Simulation summary

r²SCAN+rVV10 with HSE06 band edges run on 1L-InSe contacted by Ca2N (remark: the sheet didn't stay whole; this method failed a lab check: a barrier's change between two contacts, against spectra) finished: n-type SBH = 0.348 eV, p-type SBH = 2.064 eV
hybrid DFT (HSE06) run on ZnTiN2 in Pna21 finished: ε_inf = 6.60, refr. index = 2.57, optical birefringence = 0.080, normal-incidence reflectance below the band gap = 0.193, electronic polarizability volume = 7.44 Å³ per formula unit
r²SCAN+rVV10 run on a-HfO2-Al2O3-Ta2O5 (molar ratio 63:19.9:17.1) (remark: a learned potential made the glass) finished: density ρ = 7.66 g/cm3
DFT (r2SCAN) run on Zr2Ni2AlBi in I-42d finished: stiffness matrix element C11 = 241 GPa, stiffness matrix element C12 = 68.1 GPa, stiffness matrix element C13 = 65.2 GPa, stiffness matrix element C33 = 235 GPa, stiffness matrix element C44 = 67.9 GPa, stiffness matrix element C66 = 68.0 GPa
DFT (r2SCAN) run on ZrNbO4F in P2221 finished: electron mass parallel to the c-axis = 0.92 m_0, electron effective mass along b = 1.8 m_0, m_e* along a = 43 m_0
rev-vdW-DF2 run on BN in P-6m2 finished: lowest zone-centre optic mode frequency (negative when imaginary) = 51.15 cm⁻¹
PET-OMat-S (machine-learned potential) run on Sr3CuMoO6 in C2/c finished: bulk modulus K = 70 GPa
DFT (r2SCAN) run on Ni2PtSi in Fmmm finished: mean atoms-in-molecules (AIM) charge on Ni = 0.03 e, mean atoms-in-molecules (AIM) charge on Pt = -0.99 e, mean atoms-in-molecules (AIM) charge on Si = 0.93 e
DFT (r2SCAN) run on ThTl in Pbcm finished: density of states at the Fermi level with spin-orbit coupling = 0.79 per eV per atom
DFT (r2SCAN) run on half-Heusler TiNiGe in F-43m finished: stiffness matrix element C11 = 269 GPa, stiffness matrix element C12 = 106 GPa, stiffness matrix element C44 = 104 GPa
G0W0@r²SCAN run on ZrWTc2 in Fm-3m finished: G0W0 quasiparticle lifetime of electrons 2 eV above the Fermi level = 11.02 fs, G0W0 electron inelastic scattering length at 2 eV = 4.2 nm, G0W0 electron inelastic scattering length at 5 eV = 1.0 nm, τ_h at 2 eV (G₀W₀) = 17.5 fs, hot-hole inelastic mean free path λ_h at 2 eV from one-shot GW = 7.5 nm
r²SCAN+rVV10 shifted to the HSE06 gap run on Rb3InP2 in P-1 finished: 589 nm refractive index for polarization 11° off the c-axis = 2.54, refractive index n at 14° from [010] (λ = 589 nm) = 2.72, RI at 589 nm (vibration direction 37° from a) = 3.06
HSE06 + spin-orbit coupling run on ZrVO4F in C2/m, hole transport (remark: The holes are so heavy that they may hop rather than move in bands, which the calculation assumes) finished: max. power factor/τ (T = 300 K) = 12 ×10¹⁰ W/(m K² s), max. power factor/τ (T = 600 K) = 12 ×10¹⁰ W/(m K² s), max. power factor/τ (T = 900 K) = 10 ×10¹⁰ W/(m K² s)
r²SCAN+U+rVV10 run on KTi2Cl7 in P21/m finished: Ti–Cl nearest-neighbor distance = 2.27 Å, K–Cl nearest-neighbor distance = 3.39 Å
r²SCAN+rVV10 run on C3H5N2O4PZn in P21/c finished: zinc 3d occupation number per atom = 9.9, occupied Zn 3d band center relative to the valence band maximum = -4.31 eV, carbon 2p occupation number per atom = 2.7, occupied C 2p band center relative to the valence band maximum = -4.74 eV, phosphorus 3p occupation number per atom = 1.1, occupied P 3p band center relative to the valence band maximum = -5.59 eV
DFT (r2SCAN) run on NdCo2In in Pmma finished: density ρ = 8.09 g/cm3